Crystal; Space group; Method; Result
trigonal Se; P3221; vdW-DF; "volume of the conventional unit cell (3 atoms) 89.01 Å³; volume per atom 29.67 Å³"
Ti₃RhB₄; No. 47; r²SCAN; "volume of the conventional unit cell 80.48 Å³; number of atoms in the cell 8"